Computed values

Q: What does PBE+D3(BJ) give for trigonal W3VSe6Te2 [P3m1]?
A: The volume of the unit cell is 249.1 Å³ and the number of atoms in the cell is 12.

Q: What does DFT (PBE) give for η-carbide W6Co6C?
A: The volume of the unit cell is 1289 Å³, the number of atoms in the cell is 104 and the volume per atom is 12.39 Å³.

Task: estimate the r2SCAN meta-GGA result for orthorhombic Sr4Ca3Sn3N2 [Cmmm].
Answer: volume of the unit cell 651.6 Å³ and number of formula units Z 2

Q: What does r2SCAN meta-GGA give for orthorhombic Ga3N2P [Imm2]?
A: The volume of the unit cell is 167.6 Å³ and the number of atoms in the cell is 12.